When orthorhombic AuB2Ti2 [Cmmm, no. 65] is calculated with r2SCAN, the ΔEf is -0.79 eV per atom.

When Mg2CdSe3 [Cc] is calculated with r2SCAN, the ΔEf is -1.24 eV per atom.

We ran r2SCAN on V2Rh3Pd3 [Pmmm] and found that its ΔEf is -0.28 eV per atom.

We ran r2SCAN on LaCrGa5 [P4/mmm] and found that its ΔEf is -0.31 eV per atom.

We ran r2SCAN on monoclinic Ag2AlMn2S6 [C2/m, no. 12] and found that its ΔEf is -0.73 eV per atom.

We ran r2SCAN on Ba2Sr3Zn7 [P-62m] and found that its ΔEf is -0.20 eV per atom.

We ran r2SCAN on cubic GaMnRh2 [Fm-3m, no. 225] and found that its ΔEf is -0.68 eV per atom.

When triclinic AlAs4Ga4N [P1, no. 1] is calculated with LDA, the ΔEf is -0.41 eV per atom.

When A15 SiV3 [Pm-3n, no. 223] is calculated with revTPSS, the ΔEf is -0.54 eV per atom. In the lab, it shows a formation enthalpy of -36.9 kcal/mol (298 K).

We ran r2SCAN on orthorhombic GdH8Pu2 [Immm, no. 71] and found that its ΔEf is -0.63 eV per atom.

When monoclinic Au3KSi2 [C2/m, no. 12] is calculated with r2SCAN, the ΔEf is -0.26 eV per atom.

When monoclinic SeTe2Zn3 [Cc, no. 9] is calculated with r²SCAN+rVV10, the ΔEf is -0.62 eV per atom.

When tetragonal AuFe4Pt5 [P4/mmm, no. 123] is calculated with r2SCAN, the ΔEf is -0.28 eV per atom.

When orthorhombic Cu3GaSc2 [Fmmm, no. 69] is calculated with r2SCAN, the ΔEf is -0.35 eV per atom.

When cubic BiInTi6 [Pm-3, no. 200] is calculated with r2SCAN, the ΔEf is -0.17 eV per atom.

When tetragonal AuO4Sr2 [I4/mmm, no. 139] is calculated with r²SCAN+rVV10, the ΔEf is -1.89 eV per atom.

We ran r2SCAN on rhombohedral O12W6Zn [R-3, no. 148] and found that its ΔEf is -1.94 eV per atom.

We ran r2SCAN on C14 Laves phase ScTc2 and found that its ΔEf is -0.32 eV per atom.

We ran r²SCAN+U+rVV10 on monoclinic Cl6KLiV [C2, no. 5] and found that its ΔEf is -1.64 eV per atom.

When monoclinic Ba3N3Y [C2/m, no. 12] is calculated with r2SCAN, the ΔEf is -0.93 eV per atom.

When tetragonal Nb5P4Pd4 [I4/m, no. 87] is calculated with PBEsol, the ΔEf is -0.85 eV per atom.

We ran r2SCAN on monoclinic Co2Ni2V [C2/m, no. 12] and found that its ΔEf is -0.06 eV per atom.

We ran r2SCAN on Rb3Ag2CeF9 [P-3m1] and found that its ΔEf is -2.80 eV per atom.

We ran rVV10 on orthorhombic C2H6Cl5TaS [Cmc21, no. 36] and found that its ΔEf is -0.78 eV per atom.